Calculated properties

r²SCAN gives Ba3BP3O12 in Ibca, No. 73 (evaluated at temperature T = 300 K) a frequency below which heat is carried (50%) of 47 cm-1 and a frequency below which heat is carried (90%) of 404 cm-1.

r²SCAN gives La2MoSiO8 in P21/c, No. 14 (evaluated at temperature T = 300 K) a frequency below which heat is carried (50%) of 51 cm-1 and a frequency below which heat is carried (90%) of 254 cm-1.

r²SCAN predicts that Chevrel-phase Mo3Te4 (evaluated at temperature T = 300 K) has a frequency below which heat is carried (50%) of 23 cm-1 and a frequency below which heat is carried (90%) of 46 cm-1.

r²SCAN gives AgAuP3 in C2/m, No. 12 (evaluated at temperature T = 300 K) a frequency below which heat is carried (50%) of 76 cm-1 and a frequency below which heat is carried (90%) of 196 cm-1.

r²SCAN predicts that Y4Zr3O12 in P1, No. 1 (evaluated at temperature T = 600 K) has a frequency below which heat is carried (50%) of 59 cm-1 and a frequency below which heat is carried (90%) of 211 cm-1.

r²SCAN+rVV10 gives La3MnGaSe7 in P63, No. 173 (evaluated at temperature T = 300 K) a frequency below which heat is carried (50%) of 29 cm-1 and a frequency below which heat is carried (90%) of 77 cm-1.

r²SCAN+rVV10 predicts that Ba2MgSe3 in Pnma, No. 62 (evaluated at temperature T = 600 K) has a frequency below which heat is carried (50%) of 38 cm-1 and a frequency below which heat is carried (90%) of 94 cm-1.

r²SCAN+rVV10 predicts that Ga2SbAs in I-42d (at 300 K) has a frequency below which heat is carried (50%) of 45 cm-1 and a frequency below which heat is carried (90%) of 108 cm-1.

r²SCAN gives Na2Zn(SeO4)2·2H2O in P-1 (at 300 K) a frequency below which heat is carried (50%) of 57 cm-1 and a frequency below which heat is carried (90%) of 159 cm-1.

r²SCAN predicts that ordered Hf0.75Zr0.25O2 in P1, No. 1 (evaluated at temperature T = 300 K) has a frequency below which heat is carried (50%) of 66 cm-1 and a frequency below which heat is carried (90%) of 242 cm-1.

r²SCAN gives LiAsO3 in C2/c, No. 15 (evaluated at temperature T = 300 K) a frequency below which heat is carried (50%) of 59 cm-1 and a frequency below which heat is carried (90%) of 374 cm-1.

r²SCAN gives high-pressure delta-V2O5 (evaluated at temperature T = 300 K) a frequency below which heat is carried (50%) of 101 cm-1 and a frequency below which heat is carried (90%) of 323 cm-1.